Computed values

| crystal | space group | method | result |
|---|---|---|---|
| Hf2WAl | P4/mmm | r²SCAN | density of states at the Fermi level with spin-orbit coupling 0.48 per eV per atom; atomization energy per atom with SOC 6.04 eV atom⁻¹ |
| tetragonal Ca2Ni3AgSb4 | P-4m2, No. 115 | r²SCAN | density of states at the Fermi level with spin-orbit coupling 0.38 per eV per atom |
| tetragonal MgAuZn2 | I-4m2, No. 119 | r²SCAN | density of states at the Fermi level with spin-orbit coupling 0.22 per eV per atom |
| monoclinic TiPd4Pt | C2/m, No. 12 | r²SCAN | density of states at the Fermi level with spin-orbit coupling 0.62 per eV per atom |
| hexagonal GST124 | R-3m, No. 166 | r2SCAN+rVV10 | density of states at the Fermi level with spin-orbit coupling 0.001 per eV per atom |
| ScMg2Au2Zn2 | R-3m | r²SCAN | density of states at the Fermi level with spin-orbit coupling 0.38 per eV per atom |
| tetragonal Ba8Pd5Au | I-4, No. 82 | r²SCAN | density of states at the Fermi level with spin-orbit coupling 0.66 per eV per atom |
| TiAu8Al2 | C2/m | r²SCAN | density of states at the Fermi level with spin-orbit coupling 0.33 per eV per atom |
| Hf4MnIn | C2/c | r²SCAN | density of states at the Fermi level with spin-orbit coupling 0.85 per eV per atom |
| tetragonal SrPd2Bi2 | P4/nmm, No. 129 | r2SCAN+rVV10 | density of states at the Fermi level with spin-orbit coupling 0.48 per eV per atom |
| hexagonal Ta2GeC | P6_3/mmc, No. 194 | r²SCAN | density of states at the Fermi level with spin-orbit coupling 0.28 per eV per atom |
| orthorhombic La6Au2In | Immm, No. 71 | r²SCAN | density of states at the Fermi level with spin-orbit coupling 1.20 per eV per atom |
| orthorhombic Sc2Ir3Ga5 | Cmc2_1, No. 36 | r²SCAN | density of states at the Fermi level with spin-orbit coupling 0.45 per eV per atom |
| NiBi | Cmcm | r²SCAN | density of states at the Fermi level with spin-orbit coupling 0.66 per eV per atom |
| full-Heusler Ni2HfSn | Fm-3m, No. 225 | r²SCAN | density of states at the Fermi level with spin-orbit coupling 0.48 per eV per atom |
| orthorhombic Ba2Pt9Ga16 | Immm, No. 71 | r²SCAN | density of states at the Fermi level with spin-orbit coupling 0.35 per eV per atom |